First-principles data

compound; space group; method; remark; surface energy [J m-2]
ScFe₆Ge₆ (0001); #191; DFT-r2SCAN; -; 1.38
Cu₃Ga₃Te₄Se₂ (610); #5; r2SCAN+rVV10; -; 0.54
BiScS₃ (112̄6); #161; r2SCAN+rVV10; -; 0.71
BaY₂NiO₅ (015); #71; DFT-r2SCAN; -; 1.07
spinel LiTi₂O₄ (100); #227; DFT-r2SCAN; -; 1.12
VPo₂ (001); #12; r2SCAN+rVV10; -; 0.20
Tl₂CuVTe₄ (011); #70; r2SCAN+rVV10; perhaps lowered by a distortion; 0.20
Cs₂PBr₅ (112); #107; DFT-r2SCAN; -; 0.11